Computed values

Sn₃NiEu (I4mm) by PBEsol (remark: another spin order may be lower) => magnetic moment per formula unit 6.88 μB
PtTiSe₂Te₂ (P3̄m1) by LDA => magnetic moment per formula unit 0.15 μB
RuPtYBa₃O₉ (C2/m) by r2SCAN => magnetic moment per formula unit 0.00 μB
Pb₂RbCs₃Si₂ (I4̄c2) by r2SCAN => magnetic moment per formula unit 0.00 μB